CaCd2Zn2Te5 (R3m, no. 160) / PET-OMat-S (machine-learned potential) / cell volume V (hexagonal axes, 30 atoms): 1052 Å³
CaSnSSe (Pmm2, no. 25) / WC (remark: doubtful) / cell volume V: 99.39 Å³ / number of formula units Z: 1 / volume per atom: 24.85 Å³
Sr2TiSnO6 (P4/mbm, no. 127) / GGA-PBE / cell volume V (20 atoms): 258.5 Å³
NaSr4N2I3 (R3m, no. 160) / r²SCAN / cell volume V (hexagonal axes): 837.9 Å³ / number of atoms in the cell: 30
Zn3BeSe4 (P-43m, no. 215) / r²SCAN+rVV10 / cell volume V (Z = 1): 168.0 Å³
LaYAl2O6 (Imm2) / SevenNet-0 (machine-learned potential) / cell volume V: 216.3 Å³ / number of atoms in the cell: 20
Ca2RhGa3 (R-3m, no. 166) / r²SCAN / cell volume V (hexagonal axes): 340.2 Å³ / number of atoms in the cell: 18 / volume per atom: 18.90 Å³
defect chalcopyrite cadmium gallium selenide / PET-OMAD-S (machine-learned potential) / cell volume V: 354.0 Å³ / number of atoms in the cell: 14 / volume per atom: 25.28 Å³
In5AlO4 (R-3m, no. 166) / r²SCAN / cell volume V (hexagonal axes, 120 atoms): 1966 Å³
ZnIn2SnN4 (I-4, no. 82) / MACE-MPA-0+D3(BJ) (machine-learned potential) / cell volume V (Z = 2): 234.2 Å³
K4Pt (Cmcm, no. 63) / r²SCAN+rVV10 / cell volume V (20 atoms): 1109 Å³
PbTiO2Se (P4mm) / GGA-PBEsol / cell volume V (5 atoms): 87.00 Å³